Calculated properties

## PtSc2ZrO6 in Cmmm
DFT (r2SCAN) results
conventional cell volume (Z = 2): 240.0 Å³

## CaPd₆Si₄ in P-6m2, #187
DFT (r2SCAN) results
conventional cell volume (11 atoms): 168.7 Å³
volume per atom: 15.34 Å³